{"compound": "Ba2AgAu4Bi3", "space_group": "P-4m2", "method": "rev-vdW-DF2", "unit cell volume [Å³]": 286.6, "number of atoms in the cell": 10}
{"compound": "Mg3Cd3Mn2Te8", "space_group": "P21/m", "method": "r2SCAN+rVV10", "unit cell volume [Å³]": 1074, "number of formula units Z": 2}